Computed values

* Ca8MgZn2 (space group C2/m): r2SCAN zinc site moment -0.12 μB
* AuCa2N (space group Cmcm), n-type carriers: r2SCAN+SOC (remark: The undoped crystal's own electrons and holes change the coefficient by 10 μV/K or more up to 10²⁰ per cm³ at 300 K, up to 10²⁰ at 600 K and up to 10²¹ at 900 K, and the second set's often at heavier doping and lower temperature too. Those values, of which some even have their sign reversed, hang on the overlap, and on giving electrons and holes the same relaxation time. r2SCAN can close a real gap. HSE06 gives these bands no gap) thermoelectric power (TEP) at 900 K with doping of 1e+18 per cubic centimetre -16 μV K⁻¹, thermoelectric power (TEP) at 900 K with doping of 1e+19 per cubic centimetre -17 μV K⁻¹, thermoelectric power (TEP) at 900 K with doping of 1e+20 per cubic centimetre -32 μV K⁻¹, thermoelectric power (TEP) at 900 K with doping of 1e+21 per cubic centimetre -56 μV K⁻¹
* Ba<sub>3</sub>CeTe<sub>7</sub> (space group Imm2): r2SCAN+rVV10 ΔH<sub>f</sub> -1.53 eV atom⁻¹
* K2CeInCl8 (space group P2/m): HSE06 calculated E<sub>g</sub> 3.75 eV
* K<sub>3</sub>Dy<sub>2</sub>YO<sub>6</sub> (space group C2/m): r2SCAN avg. Bader vol. (K) 18.5 Å^3, avg. Bader vol. (Dy) 13.8 Å^3, avg. Bader vol. (Y) 12.7 Å^3, avg. Bader vol. (O) 16.0 Å^3
* Sn8Si4TeSe5S10 (space group P1): HSE06, on the structure from r2SCAN+rVV10, of the electrons alone, at long wavelengths HSE06-calculated refractive-index anisotropy Δn 0.127, n (HSE06) 2.801
* HfSn(PO4)2 (space group C2/m), holes: HSE06+SOC thermoelectric power (TEP) at room temperature with doping of 1e+18 per cubic centimetre 626 μV K⁻¹, thermoelectric power (TEP) at room temperature with doping of 1e+19 per cubic centimetre 429 μV K⁻¹, thermoelectric power (TEP) at room temperature with doping of 1e+20 per cubic centimetre 239 μV K⁻¹, thermoelectric power (TEP) at room temperature with doping of 1e+21 per cubic centimetre 92 μV K⁻¹
* AlB<sub>4</sub>N<sub>5</sub> (space group I-4), uniaxial ε_[001] = +3%, ε<sub>⊥</sub> = 0: TPSS m<sub>e</sub>* 0.41 m_0
* H<sub>2</sub>BOF<sub>3</sub> (space group P2<sub>1</sub>/c): r2SCAN+rVV10 shifted to the HSE06 gap long-wavelength index of refraction 1.37, electronic dielectric constant 1.87, index of refraction n for 589 nm light 1.37, Δn (long-wavelength limit) 0.028, birefringence Δn at 589 nm 0.028, reciprocal dispersive power 150
* Hf2TaSe4Te2 (space group P3m1): LDA average DOS within approximately ±0.2 eV of the Fermi level 0.382 states/eV per atom
* Bi<sub>4</sub>GeS<sub>7</sub> (space group Cm): r2SCAN and r2SCAN+rVV10 max. electronic part of the linear EO coefficient r 2.16 pm/V
* a-Te<sub>62</sub>Ge<sub>22</sub>Se<sub>16</sub>: r2SCAN+rVV10 (remark: a learned potential made the glass) density (d) 5.231 g/cm^3, Young's modulus 19.166 GPa, average CN 2.533, average bond distance 2.633 Å, formation energy 0.017 eV atom⁻¹
* Y<sub>4</sub>O<sub>4</sub>Se<sub>3</sub> (space group Amm2): r2SCAN elastic tensor component C<sub>44</sub> 49.1 GPa, elastic tensor component C<sub>55</sub> 7.6 GPa, elastic tensor component C<sub>66</sub> 61.4 GPa
* La<sub>3</sub>BO<sub>3</sub>N<sub>2</sub> (space group Pnma), Si replacing B, optimal growth conditions for forming the defect: r2SCAN with HSE06 band edges formation energy (charge +1, Fermi level at VBM) -0.16 eV
* Bi4ThO12 (space group P-31m): r2SCAN+rVV10 theoretical density 7.99 g/cm^3, formation energy with respect to competing phases 263 meV atom⁻¹, energy of cohesion 4.31 eV atom⁻¹
* sudburyite (PdSb): r2SCAN magnetization M 0.00 Bohr magnetons per atom